Calculated properties

formula; symmetry; case; functional; remark; result
zircon-type hafnium orthosilicate; I41/amd, no. 141; interstitial manganese diffusion, charge state 0, unpaired electrons: 3; HSE; -; migration barrier along [0 0 1] 0.06 eV
CaF2; Fm-3m; Cl migration by the vacancy mechanism, fluorite-type, on F's site, paired with a vacancy of F, charge +1; HSE; -; "3D migration barrier 0.46 eV; highest saddle-point energy for solute jumps 0.19 eV"
AlAs; F-43m; F migration by the interstitial mechanism, zinc-blende, charge -1; r²SCAN; -; 3D migration barrier 1.40 eV
Si; Fd-3m; Mn migration by the interstitial mechanism, diamond-cubic, charge 0, unpaired electrons: 3; HSE; The lowest form's or the saddle's largest moves, in the smaller cell and then in HSE06, add up to over 0.8 Å, so HSE06's value is less sure; 3D migration barrier 0.64 eV
GaN; P63mc; S migration by the interstitial mechanism, wurtzite, charge 0; r²SCAN; -; "migration barrier in the (0 0 1) plane 1.20 eV; upper-bound migration barrier for 3D percolation 1.28 eV"
diamond-cubic germanium; -; interstitial ruthenium diffusion, charge state 0, unpaired electrons: 2; r²SCAN; -; 3D migration barrier 0.47 eV
orthorhombic disilicon dinitride oxide; -; interstitial iron diffusion, charge state +2, unpaired electrons: 4; CCSD(T) embedded in RPA+; "The program warned of embedding_open_shell_cut; this method missed its lab check"; migration barrier along [0 0 1] 0.76 eV
hexagonal boron nitride; P63/mmc, no. 194; interstitial argon diffusion, charge state 0; r²SCAN; -; migration barrier in the (0 0 1) plane 0.04 eV
Sc2O3; Ia-3; Mn migration by the interstitial mechanism, bixbyite, charge +2, unpaired electrons: 5; HSE; -; 3D migration barrier 1.12 eV
rutile titania; -; vacancy-mediated lanthanum diffusion on the titanium sublattice, charge state -5; RPA+ on r2SCAN's orbitals; "The guest and the vacancy have formal charges of one sign, so they may repel, and be kept together only by the definition; this method missed its lab check"; 3D migration barrier 2.22 eV
tetragonal lanthanum vanadate; -; vacancy-mediated lanthanum self-diffusion, ion charge: 3, path: the easiest; r2SCAN on a learned potential's paths; -; activation barrier for hopping 2.01 eV
3C-silicon carbide; F-43m, no. 216; interstitial zirconium diffusion, charge state +4; r²SCAN; In r2SCAN a form with the displaced host atom further from the guest, or the host further rearranged, lies up to 0.5 eV below the lowest compact form; 3D migration barrier 2.89 eV
kusachiite (copper bismuthate); -; vacancy-mediated copper self-diffusion, ion charge: 2, path: the easiest; r2SCAN on a learned potential's paths; -; activation barrier for hopping 1.69 eV